Simulation summary

formula & symmetry & theory & result \\
\hline
As2TeO8 & P21/c, monoclinic & r²SCAN+rVV10 & unit cell volume (Z = 2) 238.7 Å³ \\
B2 ZnY & Pm-3m, cubic & r²SCAN+rVV10 & volume of the unit cell 44.78 Å³; number of atoms in the cell 2 \\